Calculated properties

CaCdMn11Al7Si11O44(AsO4) (space group P1)
functional: r2SCAN+U
energy above competing phases: 15 meV/atom

V₂Mg₃O₅ (space group R3̄m)
functional: r2SCAN+U
energy above competing phases: 4 meV/atom

CaNF (space group C2/m)
functional: DFT (r2SCAN)
energy above competing phases: 32 meV/atom

Ca2AsS (space group R-3m)
functional: DFT (r2SCAN)
energy above competing phases: 165 meV/atom
states at Fermi level: 0.49 per eV per atom

Mo₁₅CdMg₈O₃₂ (space group Cm)
functional: r2SCAN+U
energy above competing phases: 20 meV/atom

Al₂Ir (space group Pnma)
functional: DFT (r2SCAN)
remark: with spin-orbit coupling
energy above competing phases: 41 meV/atom

Mn₃Re₂Si (space group P6₃/mmc)
functional: DFT (r2SCAN)
remark: with spin-orbit coupling
energy above competing phases: 53 meV/atom

BiLa₂S₅ (space group Pbam)
functional: r2SCAN+rVV10
energy above competing phases: 51 meV/atom
states at Fermi level: 0.41 per eV per atom

Tl3FeI5 (space group P21/m)
functional: r2SCAN+U+rVV10
energy above competing phases: 45 meV/atom

Ir2WTe6 (space group P-1)
functional: r2SCAN+rVV10
energy above competing phases: 29 meV/atom